DFT results

At the r2SCAN level, scandium hafnium nitride (ScHf₃N₄) (Pm3̄m, no. 221) shows a unit cell volume (8 atoms) of 91.92 Å³.

According to AM05, Ta₂CB (P6̄m2, no. 187) has a unit cell volume of 53.76 Å³ and a number of formula units Z of 1.

At the LDA level, Y3FeGa5 (P-62m) (remark: doubtful) shows a unit cell volume (9 atoms) of 163.2 Å³.

According to PET-OMat-S (machine-learned potential), ZnPt intermetallic (P6̄m2, no. 187) has a unit cell volume of 29.97 Å³ and a number of atoms in the cell of 2.

According to r2SCAN, Sr3AlPO3 (P63/mmc) has a unit cell volume (16 atoms) of 346.0 Å³ and a volume per atom of 21.63 Å³.

According to rVV10, SnSe2 (R-3m) has a unit cell volume (hexagonal axes) of 248.0 Å³ and a number of atoms in the cell of 9.

At the MACE-MPA-0 (machine-learned potential) level, MnFePtAl intermetallic (F4̄3m, no. 216) shows a unit cell volume of 216.7 Å³ and a number of formula units Z of 4.

At the r²SCAN+U level, Fe3TiO6 (P1) shows a unit cell volume (10 atoms) of 103.5 Å³.